First-principles data

Compound  Symmetry  Functional  Result
tetragonal ordered ZnTe₀.₂Se₀.₈  #119  Boltzmann equation in r2SCAN+rVV10  wave-like tunneling fraction of the lattice thermal conductivity at 300 K from the Boltzmann transport equation with r2SCAN 1.65 %; max/min LTC anisotropy at 300 K (DFT-r2SCAN + BTE) 1.44; lattice contribution to the thermal conductivity along the least conducting axis at 300 K, calculated by solving the BTE with the r²SCAN functional 9.00 W m-1 K-1; average frequency-normalised phonon broadening at 300 K from r2SCAN including dispersion interactions 1.1 %; κ_l,avg (300 K, phonon BTE, r2SCAN) 11.64 W m-1 K-1
Co3AlO6  R-3  Boltzmann equation in r2SCAN  wave-like tunneling fraction of the lattice thermal conductivity at 300 K from the Boltzmann transport equation with r2SCAN 0.61 %; max/min LTC anisotropy at 300 K (DFT-r2SCAN + BTE) 1.04; lattice contribution to the thermal conductivity along the least conducting axis at 300 K, calculated by solving the BTE with the r²SCAN functional 49.62 W m-1 K-1; average relative linewidth ⟨Γ/ω⟩ at 300 K from the r2SCAN phonon Boltzmann equation 0.37 %; κ_l,avg (300 K, phonon BTE, r2SCAN) 50.93 W m-1 K-1; r²SCAN κ_l,avg at T = 300 K and grain size d = 20 nm 10.3 W m-1 K-1
monoclinic LaY₃Sc₄O₁₂  #6  Boltzmann equation in r2SCAN  wave-like tunneling fraction of the lattice thermal conductivity at 300 K from the Boltzmann transport equation with r2SCAN 20.23 %; max/min LTC anisotropy at 300 K (DFT-r2SCAN + BTE) 1.10; lattice contribution to the thermal conductivity along the least conducting axis at 300 K, calculated by solving the BTE with the r²SCAN functional 2.84 W m-1 K-1; mean fractional phonon linewidth ⟨Γ/ω⟩ at T = 300 K from r²SCAN 3.5 %; κ_l,avg (300 K, phonon BTE, r2SCAN) 2.99 W m-1 K-1
stillwellite-type NdSiBO₅  #144  Boltzmann equation in r2SCAN  wave-like tunneling fraction of the lattice thermal conductivity at 300 K from the Boltzmann transport equation with r2SCAN 8.13 %; max/min LTC anisotropy at 300 K (DFT-r2SCAN + BTE) 1.62; smallest principal value of the lattice thermal conductivity tensor at 300 K calculated with the r²SCAN functional 3.78 W m-1 K-1; average relative linewidth ⟨Γ/ω⟩ at 300 K from the r2SCAN phonon Boltzmann equation 1.52 %; κ_l,avg (300 K, phonon BTE, r2SCAN) 4.56 W m-1 K-1
rhombohedral CdZnTeSe  #160  Boltzmann equation in r2SCAN+rVV10  wave-like tunneling fraction of the lattice thermal conductivity at 300 K from the Boltzmann transport equation with r2SCAN 1.06 %; max/min LTC anisotropy at 300 K (DFT-r2SCAN + BTE) 1.13; lattice contribution to the thermal conductivity along the least conducting axis at 300 K, calculated by solving the BTE with the r²SCAN functional 6.23 W m-1 K-1; average relative linewidth ⟨Γ/ω⟩ at 300 K from the r2SCAN phonon Boltzmann equation 1.88 %; average κ_lat (r2SCAN+vdW, 300 K) 6.76 W m-1 K-1
monoclinic OsAs₄  #12  Boltzmann equation in r2SCAN  wave-like tunneling fraction of the lattice thermal conductivity at 300 K from the Boltzmann transport equation with r2SCAN 0.17 %; max/min LTC anisotropy at 300 K (DFT-r2SCAN + BTE) 1.44; lattice contribution to the thermal conductivity along the least conducting axis at 300 K, calculated by solving the BTE with the r²SCAN functional 21.59 W m-1 K-1; average relative linewidth ⟨Γ/ω⟩ at 300 K from the r2SCAN phonon Boltzmann equation 0.29 %; r2SCAN direction-averaged lattice thermal conductivity κ_L at 300 K 26.4 W m-1 K-1
monoclinic BaSiO₃  #14  Boltzmann equation in r2SCAN  wave-like tunneling fraction of the lattice thermal conductivity at 300 K from the Boltzmann transport equation with r2SCAN 16.78 %; lattice thermal conductivity anisotropy κ_max/κ_min at 300 K (r2SCAN) 1.17; smallest principal value of the lattice thermal conductivity tensor at 300 K calculated with the r²SCAN functional 1.60 W m-1 K-1; mean fractional phonon linewidth ⟨Γ/ω⟩ at T = 300 K from r²SCAN 2.4 %; κ_l,avg (300 K, phonon BTE, r2SCAN) 1.74 W m-1 K-1
orthorhombic Ba₂ZnAs₂  #72  Boltzmann equation in r2SCAN  wave-like tunneling fraction of the lattice thermal conductivity at 300 K from the Boltzmann transport equation with r2SCAN 8.29 %; lattice thermal conductivity anisotropy κ_max/κ_min at 300 K (r2SCAN) 1.53; smallest principal value of the lattice thermal conductivity tensor at 300 K calculated with the r²SCAN functional 1.15 W m-1 K-1; mean fractional phonon linewidth ⟨Γ/ω⟩ at T = 300 K from r²SCAN 2.6 %; κ_l,avg (300 K, phonon BTE, r2SCAN) 1.44 W m-1 K-1
tetragonal Cd₂GeO₄  #95  Boltzmann equation in r2SCAN  wave-like tunneling fraction of the lattice thermal conductivity at 300 K from the Boltzmann transport equation with r2SCAN 6.51 %; max/min LTC anisotropy at 300 K (DFT-r2SCAN + BTE) 1.02; lattice contribution to the thermal conductivity along the least conducting axis at 300 K, calculated by solving the BTE with the r²SCAN functional 6.30 W m-1 K-1; average relative linewidth ⟨Γ/ω⟩ at 300 K from the r2SCAN phonon Boltzmann equation 2.33 %; r2SCAN direction-averaged lattice thermal conductivity κ_L at 300 K 6.33 W m-1 K-1
clinopyroxene MgGeO3  C2/c  Boltzmann equation in r2SCAN+rVV10  wave-like tunneling fraction of the lattice thermal conductivity at 300 K from the Boltzmann transport equation with r2SCAN 3.58 %; max/min LTC anisotropy at 300 K (DFT-r2SCAN + BTE) 1.79; lattice contribution to the thermal conductivity along the least conducting axis at 300 K, calculated by solving the BTE with the r²SCAN functional 10.92 W m-1 K-1; average relative linewidth ⟨Γ/ω⟩ at 300 K from the r2SCAN phonon Boltzmann equation 1.06 %; κ_l,avg (300 K, phonon BTE, r2SCAN) 14.00 W m-1 K-1
Hg2BeTe3  Cc  Boltzmann equation in r2SCAN+rVV10  wave-like tunneling fraction of the lattice thermal conductivity at 300 K from the Boltzmann transport equation with r2SCAN 14.04 %; max/min LTC anisotropy at 300 K (DFT-r2SCAN + BTE) 1.32; lattice contribution to the thermal conductivity along the least conducting axis at 300 K, calculated by solving the BTE with the r²SCAN functional 0.63 W m-1 K-1; average relative linewidth ⟨Γ/ω⟩ at 300 K from the r2SCAN phonon Boltzmann equation 4.91 %; κ_l,avg (300 K, phonon BTE, r2SCAN) 0.70 W m-1 K-1